Computed values

We ran DFT (PBEsol) on caesium silver indium chloride double perovskite (#225) and found that its unit cell volume (40 atoms) is 1119 Å³.